Simulation summary

Kwant, on bands from HSE06 with spin-orbit coupling predicts that wurtzite LiBr (P63mc) (remark: or less) has a forward-bias peak tunneling current of -6 log₁₀ of A/cm² and a tunnelling current at a reverse bias of 0.3 V of -6 log₁₀ of A/cm². MACE-MPA-0+D3(BJ) (machine-learned potential) gives Mg2Sn2GeO8 (C2) a G$_{H}$ of 54.57 GPa, an isotropic Young's modulus in the Voigt–Reuss–Hill (VRH) scheme of 143.4 GPa, a maximum zone-centre vibrational frequency of the computational cell of 667.8 1/cm, an energy relative to the composition-weighted average of Mg$_{2}$Ge$_{3}$O$_{8}$ and Mg$_{2}$Sn$_{3}$O$_{8}$ in their C2/m forms of 18.88 meV/atom, a Poisson's ratio from the Hill-averaged bulk and shear moduli of 0.314 and a polycrystalline longitudinal elastic wave velocity v$_{l}$ of 6.213 km s⁻¹. DFT-PBEsol gives MgSc2HfO6 (R-3) an elastic constant C$_{33}$ of 142.1 GPa, an elastic constant C$_{44}$ of 42.70 GPa, a Poisson's ratio from the Hill-averaged bulk and shear moduli of 0.253, a polycrystalline longitudinal elastic wave velocity v$_{l}$ of 6.395 km s⁻¹, a shear sound speed (polycrystalline) of 3.675 km s⁻¹ and a Debye characteristic temperature from elastic data of 530.5 K. DFT-r2SCAN gives the double perovskite OsNd$_{2}$LiO$_{6}$ (11$\bar{3}$) surface a specific surface energy of 1.3 J/m2. DFT-r2SCAN gives gold zinc antimonide (Au$_{2}$ZnSb) (R$\bar{3}$m) a principal EFG component V$_{zz}$ at the Zn site of 6.27 ×10²¹ V/m², an asymmetry parameter η of the Zn EFG tensor of 0.00, a magnitude of the Zn quadrupole coupling constant of 18.5 MHz, a Zn NQR frequency ν$_{NQR}$ (highest line) of 5.55 MHz, a principal EFG component V$_{zz}$ at the Sb site of 8.95 ×10²¹ V/m² and an asymmetry parameter η of the Sb EFG tensor of 0.00. DFT-HSE06 gives the Al$_{3}$InN$_{2}$P$_{2}$ (11$\bar{2}$0) surface (P3m1) (8.8 Å film) a VBM depth below vacuum of 5.0 eV. HSE06+SOC predicts that Ca$_{2}$Ba$_{2}$P$_{2}$S (I4/mmm) has an a-axis Seebeck coefficient α$_{a}$ (undoped, T = 600 K) of -631 uV/K, an a-axis Seebeck coefficient α$_{a}$ (undoped, T = 900 K) of -435 uV/K, a S$_{c}$ (undoped, 600 K) of 697 uV/K and a S$_{c}$ (undoped, 900 K) of 487 uV/K. DFT-r2SCAN predicts that lanthanum iridium sulfide (La$_{2}$IrS$_{5}$) (Pbam) has a shear modulus of 38.1 GPa, an E-modulus of 98.9 GPa, a negative ratio of transverse to axial strain of 0.30, a density of 6.11 g cm⁻³, a bulk modulus (K) of 78.7 GPa and a universal anisotropy index A^U of 0.76. DFT-PBEsol predicts that the point defect Cu$_{i}$ (q = 0) in Al$_{4}$In$_{2}$P$_{5}$Sb (P3m1) (36-atom cell, from the pure elements) has an energy of formation of 1.4 eV. DFT-HSE06 predicts that francium thallium niobium sulfide (FrTl$_{2}$NbS$_{4}$) (I$\bar{4}$2m) has a computed E$_{g}$^dir of 3.24 eV, a computed band gap including spin-orbit coupling of 3.03 eV and a computed smallest direct gap including spin–orbit coupling (SOC) of 3.11 eV. r2SCAN+SOC predicts that V$_{4}$Mn$_{5}$Al intermetallic (P4/mmm) has a net spin magnetization of 0.40 T. DFT-r2SCAN gives Zr$_{3}$GeO (Cmcm) a reflectance at 450 nm of 46 %, a reflectance at 550 nm of 53 %, a reflectance at 633 nm of 50 % and a reflectance at 650 nm of 50 %. DFT-r2SCAN gives titanium manganese ruthenium germanide (TiMnRuGe) (I$\bar{4}$m2) a computed band gap of 0.0 eV. r2SCAN+U predicts that CoK$_{2}$P$_{4}$O$_{12}$ (Cc) has a single-crystal elastic constant C44 of 24.2 GPa, a single-crystal elastic constant C55 of 26.3 GPa, a single-crystal elastic constant C66 of 25.8 GPa, a single-crystal elastic constant C15 of -3.6 GPa, a single-crystal elastic constant C25 of 5.8 GPa and a single-crystal elastic constant C35 of -3.3 GPa. r2SCAN+rVV10 predicts that strontium calcium yttrium telluride (Sr$_{2}$CaYTe$_{4}$) (P2/m) has a bare plasma frequency ω$_{pl}$ of 3.04 eV, a r.m.s. Fermi speed of 6.43 ×10⁵ m/s, a product of resistivity and mean free path of 34.9 ×10⁻¹⁶ Ω m², a ħω_p,min of 2.86 eV, a highest plasma frequency ω$_{p}$ in any direction of 3.29 eV and a resistivity–mean free path product along the best axis of 31.1 ×10⁻¹⁶ Ω m². DFT-r2SCAN gives lithium strontium tin sulfide (Li$_{2}$SrSnS$_{4}$) (I$\bar{4}$2m) (at 300 K) a lattice component of thermal conductivity (κ$_{l}$) of 2.4 W/m·K, a monoisotopic lattice thermal conductivity of 2.5 W/m·K, a lattice thermal conductivity at a crystallite size of 100 nm of 1.9 W/m·K, a thermal diffusivity of the lattice of 1.5 mm²/s, a volumetric specific heat at constant volume of 1.66 MJ/(m³ K) and a specific-heat-weighted anharmonic phonon linewidth in percent of frequency of 2.6. r2SCAN+U gives manganese platinum oxide (Mn$_{2}$Pt$_{2}$O$_{7}$) (Fd$\bar{3}$m) a spectral position of the reflectivity minimum of 520 nm and a reflectance at the local minimum of the reflection spectrum of 16 %. DFT-r2SCAN gives Sr$_{2}$P$_{7}$Br (P2$_{1}$3) a specific heat at constant volume at 298 K of 0.465 kJ/(kg K). DFT-r2SCAN gives Ta$_{2}$Pt intermetallic (Fmmm) a single-crystal elastic constant C44 of 69.6 GPa, a single-crystal elastic constant C55 of 101 GPa and a single-crystal elastic constant C66 of 86.9 GPa. DFT-PBEsol predicts that Fe$_{7}$Si$_{2}$O$_{12}$ (C2/c) (remark: without LO-TO splitting) has an ω$_{max}$(Γ) of 815 1/cm. r2SCAN+rVV10 predicts that the (010) surface plane of ScCuIn$_{2}$ intermetallic (Cmcm) has a vacuum work function of 3.7 eV. r2SCAN+rVV10 shifted to the HSE06 gap gives PuCs$_{2}$I$_{4}$Br$_{2}$ (C2/m) a static refractive index n(0) of 2.06, an optical dielectric constant of 4.26, a RI at 589 nm of 2.23, a zero-frequency electronic birefringence Δn(0) of 0.106, a birefringence at a wavelength of 589 nm of 0.658 and a photon energy at which the direct absorption coefficient reaches 1 μm⁻¹ of 1.71 eV. DFT-r2SCAN predicts that Hf3Ni3As4 (I-43d) (at 300 K) has a wavenumber below which modes carry 50% of the heat in a polycrystal with 100 nm grains of 50 1/cm and a wavenumber below which modes carry 90% of the heat in a polycrystal with 100 nm grains of 165 1/cm. r2SCAN+D4 predicts that sphene (TiCaSiO$_{5}$) (C2/c) has an E$_{form}$ of -3.4 eV per atom. As measured, TiCaSiO5 (sphene) has a formation enthalpy of -3.3727 eV/atom (298 K).